According to r2SCAN, Sc3Ag3CrSe8 (R-3m) (remark: another spin order may be lower) has a magnetic moment of 2.9 μB per formula unit.
At the r2SCAN level, Pd5Cu12As6 (P31m) shows a magnetic moment of 0.00 μB per formula unit.
According to r2SCAN, Na2FeAlF7 (Imma) has a magnetic moment of 0.00 μB per formula unit.
According to HSE06, In2Cr3O8 (C2/m) (remark: the magnetic order is undecided) has a magnetic moment of 0.00 μB per formula unit.
At the r2SCAN level, LuOs2B3 (Cmcm) shows a magnetic moment of 0.00 μB per formula unit.
At the r2SCAN level, Ba2CrH7 (C2/c) shows a magnetic moment of 0.00 μB per formula unit.
At the r2SCAN level, manganese cobaltite (Imma) (remark: the magnetic order is undecided) shows a magnetic moment of 3.00 μB per formula unit.
According to LDA (VWN), Pd2PtNi9 (P4/mmm) has a magnetic moment of 6.57 μB per formula unit.
According to r2SCAN, La8ScMg2 (C2/m) has a magnetic moment of 0.31 μB per formula unit.
At the r2SCAN level, Sm2Dy3Ga4 (P2_1/c) (remark: 4f moments left out) shows a magnetic moment of 0.00 μB per formula unit.
According to r2SCAN, Ca3Zn4ON4 (R-3m) has a magnetic moment of 0.00 μB per formula unit.
According to r2SCAN, Rb2Eu(CO3)2 (R-3m) (remark: the magnetic order is undecided) has a magnetic moment of 7.00 μB per formula unit.